DFT results

PBE0 predicts that the Sc-Ti pair (Sc(Hf)–Ti(Hf)) in Hf1 O2 [Pca2_1, orthorhombic] (remark: the host may rearrange around Sc_Hf–Ti_Hf(+1); the host may rearrange around Sc_Hf–Ti_Hf(+2)) has a (+/2+) double donor level above the valence band of 0.77 eV. hybrid DFT (HSE06) gives the Al-Li pair (Al(Zn)–Li(Zn)) in Ga1 In1 O4 Zn1 [P2/m, monoclinic] (atomically ordered alloy) a (0/+) donor level above the valence band of 0.21 eV and a (0/+) donor level below the conduction band of 2.77 eV. DD-RSH-CAM gives Si vacancy in Mg2Si [Fm-3m] (remark: further charges may be stable) a (+/2+) double donor level above the valence band of 0.50 eV, a (+/2+) double donor level below the conduction band of 0.04 eV, a (0/+) donor level above the valence band of 0.54 eV and a (0/+) donor level below the conduction band of 0.00 eV. hybrid DFT (HSE06) predicts that a P substitutional on Si (P(Si)) in ordered CdGe0.5Si0.5As2 [I-4, tetragonal] has a (0/+) donor level above the valence band of 1.01 eV and a (0/+) donor level below the conduction band of 0.00 eV. r²SCAN with HSE06 band edges gives a missing O atom (v(O)) in Ba1 O2 Zn1 [P3_121, trigonal] (remark: further charges may be stable) a (+/2+) double donor level above the valence band of 2.01 eV, a (+/2+) double donor level below the conduction band of 1.92 eV, a (0/+) donor level above the valence band of 2.37 eV and a (0/+) donor level below the conduction band of 1.57 eV. hybrid DFT (HSE06) gives a Mg substitutional on La (Mg(La)) in Al1 La2 O6 Sc1 [P2_1/c, monoclinic] a (-/+) transition level above the valence band of 0.84 eV and a (-/+) transition level below the conduction band of 5.07 eV. hybrid DFT (HSE06) predicts that a Pr substitutional on Ca (Pr(Ca)) in orthorhombic Ca2Si [Pnma, orthorhombic] (Wyckoff site 4c, atomic coordinates 0.15, 0.25, 0.58) (remark: further charges may be stable; 4f levels left out) has a (0/+) donor level above the valence band of 0.71 eV and a (0/+) donor level below the conduction band of 0.00 eV. hybrid DFT (HSE06) predicts that a missing Sb atom (v(Sb)) in ordered Ga0.2Al0.8Sb [Imm2, orthorhombic] (Wyck. 2b, frac. coords. 0 0.5 0.75) (remark: further charges may be stable) has a (+/3+) transition level above the valence band of 0.03 eV, a (+/3+) transition level below the conduction band of 1.57 eV, a (-/+) transition level above the valence band of 0.77 eV, a (-/+) transition level below the conduction band of 0.83 eV, a (3-/-) transition level above the valence band of 1.02 eV and a (3-/-) transition level below the conduction band of 0.58 eV. DD-RSH-CAM gives a P substitutional on Si (P(Si)) in La2 O7 Si2 [C2/m, monoclinic] a (-/+) transition level above the valence band of 6.66 eV and a (-/+) transition level below the conduction band of 1.47 eV. hybrid DFT (HSE06) predicts that a missing Se atom (v(Se)) in Al1 B1 Cu2 Se4 [I-4, tetragonal] has a (0/2+) transition level above the valence band of 0.63 eV, a (0/2+) transition level below the conduction band of 2.00 eV, a (-/0) acceptor level above the valence band of 1.22 eV, a (-/0) acceptor level below the conduction band of 1.42 eV, a (2-/-) double acceptor level above the valence band of 1.87 eV and a (2-/-) double acceptor level below the conduction band of 0.76 eV. hybrid DFT (HSE06) gives a F substitutional on S (F(S)) in Ca2 P2 S6 [P2_1/c, monoclinic] (on the 4e position, fractional coordinates 0.08, 0.19, 0.93) a (-/+) transition level above the valence band of 1.95 eV and a (-/+) transition level below the conduction band of 2.27 eV. hybrid DFT (HSE06) gives a N substitutional on S (N(S)) in K3 Pa1 S6 Sn2 [C2/m, monoclinic] (atomic position 4i: 0.26, 0, 0.71) a (-/0) acceptor level above the valence band of 0.02 eV and a (-/0) acceptor level below the conduction band of 2.04 eV. r²SCAN with HSE06 band edges predicts that a N substitutional on O (N(O)) in Lu3Ga5O12 garnet has a (2+/3+) triple donor level above the valence band of 0.96 eV, a (2+/3+) triple donor level below the conduction band of 4.25 eV, a (+/2+) double donor level above the valence band of 1.64 eV, a (+/2+) double donor level below the conduction band of 3.56 eV, a (0/+) donor level above the valence band of 1.68 eV and a (0/+) donor level below the conduction band of 3.53 eV. hybrid DFT (HSE06) predicts that a N substitutional on Te (N(Te)) in ordered BeTe0.75Se0.25 [P-4m2, tetragonal] (Wyck. 2f, x/a = 0.5, y/b = 0.5, z/c = 0.26) has a (-/0) acceptor level above the valence band of 0.10 eV and a (-/0) acceptor level below the conduction band of 2.53 eV. hybrid DFT (HSE06) predicts that an O substitutional on P (O(P)) in As1 Mg1 P1 Si1 [I2_12_12_1, orthorhombic] has a (0/+) donor level above the valence band of 1.13 eV, a (0/+) donor level below the conduction band of 0.76 eV, a (-/0) acceptor level above the valence band of 1.16 eV and a (-/0) acceptor level below the conduction band of 0.74 eV. hybrid DFT (HSE06) gives a Sr substitutional on Ag (Sr(Ag)) in Ag2 Hg1 I4 [P-42m, tetragonal] (remark: further charges may be stable) a (-/+) transition level above the valence band of 1.51 eV and a (-/+) transition level below the conduction band of 0.52 eV.